First-principles data

crystal; symmetry; functional; remark; result
orthorhombic Ir1 Re8 W1; Amm2; r2SCAN; -; "conventional cell volume 295.0 Å³; number of atoms in the cell 20"
TmCoO3; Pnma; r2SCAN+rVV10; -; conventional cell volume (Z = 4) 197.0 Å³
SnO2; P3221; MACE-MPA-0 (machine-learned potential); -; cell volume V (Z = 3) 174.2 Å³
rutile TaO2; P42/mnm; PBEsol; -; unit cell volume (Z = 2) 69.87 Å³
rhombohedral Cd1 Ga1 Sb1 Se1; R3m; PBEsol; doubtful: it relaxed to a cell whose proportions differ from the given one's by over 8%; unit cell volume (hexagonal axes, 12 atoms) 339.7 Å³
tetragonal O1 Ra2 Se1; P4/nmm; r2SCAN; -; volume of the unit cell (Z = 2) 259.6 Å³
monoclinic C1 Ca1 La1; C2/m; r2SCAN; -; "volume of the conventional unit cell 377.0 Å³; number of formula units Z 4; volume per atom 31.42 Å³"
rhombohedral Au1 Ca1 H3; R3m; HSE12s; -; "volume of the unit cell (hexagonal axes, 15 atoms) 193.5 Å³; volume per atom 12.90 Å³"
tetragonal Cu1 Pt2; I4/mmm; LDA; -; "unit cell volume 81.61 Å³; number of atoms in the cell 6"
rhombohedral C3 Ge1 Hf3 Sn1; R3m; PBE; -; volume of the conventional unit cell (hexagonal axes, Z = 3) 439.7 Å³
tetragonal Fe1 Nb1 Ru2; P4/mmm; SevenNet-0 (machine-learned potential); -; "unit cell volume 57.98 Å³; number of formula units Z 1"
monoclinic Co3 Ni1 Sn1 Y1; P2/m; PET-OMat-S (machine-learned potential); -; "cell volume V 92.30 Å³; number of atoms in the cell 6"